Within r2SCAN, ScZrIrPd [F-43m] is found to have a cell volume (Z = 4) of 283.4 Å³ and a volume per atom of 17.71 Å³.
Al2CoRu2Nb [Pmma] was studied in r2SCAN+rVV10, where its cell volume (Z = 2) equals 163.1 Å³ and its volume per atom equals 13.59 Å³.
Within r2SCAN+rVV10, InZn2AgSe4 [I-42m] is found to have a unit cell volume (16 atoms) of 398.2 Å³.
Within PBEsol, NaAlSi [P-6m2] is found to have a unit cell volume (3 atoms) of 70.26 Å³.
trigonal Te was studied in r2SCAN+rVV10, where its cell volume V (3 atoms) equals 102.8 Å³ and its volume per atom equals 34.25 Å³.
Ag [Immm] was studied in r2SCAN+rVV10, where its cell volume (90 atoms) equals 1629 Å³ and its volume per atom equals 18.10 Å³.
Au3Ca4Sb [I4/mmm] was studied in HSE12s, where its volume of the unit cell equals 407.8 Å³, its number of formula units Z equals 2 and its volume per atom equals 25.49 Å³.
Within MACE-MPA-0 (machine-learned potential), Zn4CuHf5 [P4/mmm] is found to have a unit cell volume of 177.0 Å³ and a number of atoms in the cell of 10.